Simulation summary

AlSiAsS (space group P3m1) by r2SCAN+rVV10 -> C11 135 GPa, C12 31.0 GPa, C13 10.8 GPa, C33 27.9 GPa, C44 7.2 GPa, C14 -4.4 GPa
Mg8Ag2Au (space group C2/m) by r²SCAN -> C11 78.5 GPa, C12 22.9 GPa, C13 33.8 GPa, C22 104 GPa, C23 43.5 GPa, C33 94.6 GPa
AlLa3Ge3 (space group Imm2, no. 44) by r²SCAN -> C11 127 GPa, C12 56.5 GPa, C13 29.7 GPa, C22 95.9 GPa, C23 40.6 GPa, C33 142 GPa
antiperovskite tetramanganese nitride by r²SCAN -> C11 284 GPa, C12 61.8 GPa, C44 80.2 GPa
C16H24Cl2N2O4 (space group P-1, no. 2) by r2SCAN+rVV10 -> C45 -2.1 GPa, C46 0.7 GPa, C56 -2.0 GPa
C26H26Cd2N4O10 (space group P-1, no. 2) by r2SCAN+rVV10 -> C44 5.6 GPa, C55 15.5 GPa, C66 6.9 GPa, C14 0.7 GPa, C15 8.0 GPa, C16 -5.1 GPa
Nb3MgBi6O18 (space group P1, no. 1) by r²SCAN -> C44 38.8 GPa, C55 58.6 GPa, C66 58.5 GPa, C14 -2.3 GPa, C15 1.6 GPa, C16 -0.2 GPa
FePt3Zn (space group C2/c) by r²SCAN -> C11 316 GPa, C12 187 GPa, C13 141 GPa, C22 269 GPa, C23 164 GPa, C33 342 GPa
SnCu2BaGe (space group P4/nmm, no. 129) by r²SCAN -> C11 114 GPa, C12 36.7 GPa, C13 49.8 GPa, C33 105 GPa, C44 46.1 GPa, C66 35.5 GPa
BaCr(BO3)2 (space group P-1) by r2SCAN+U -> C11 260 GPa, C12 91.2 GPa, C13 85.9 GPa, C22 261 GPa, C23 72.1 GPa, C33 86.8 GPa
SnZrKF7 (space group Pmna, no. 53) by r²SCAN (remark: elastically unstable) -> C11 116 GPa, C12 17.5 GPa, C13 1.1 GPa, C22 69.3 GPa, C23 38.1 GPa, C33 89.2 GPa
pentlandite-type Co9Se8 by r²SCAN -> C11 114 GPa, C12 21.2 GPa, C44 47.9 GPa
Mn3LaSr2O9 (space group C2/c, no. 15) by r2SCAN+U -> C11 324 GPa, C12 106 GPa, C13 110 GPa, C22 303 GPa, C23 98.8 GPa, C33 318 GPa
V2Cr2MgS8 (space group Imm2, no. 44) by r²SCAN -> C11 122 GPa, C12 33.2 GPa, C13 49.3 GPa, C22 112 GPa, C23 51.7 GPa, C33 96.3 GPa
ordered In0.25Ga0.75N (space group Cm, no. 8) by r²SCAN -> C46 -5.2 GPa
SnS2 (space group R-3m) by r2SCAN+rVV10 (remark: elastically unstable) -> C11 122 GPa, C12 30.0 GPa, C13 2.2 GPa, C33 22.7 GPa, C44 -4.3 GPa, C14 -0.8 GPa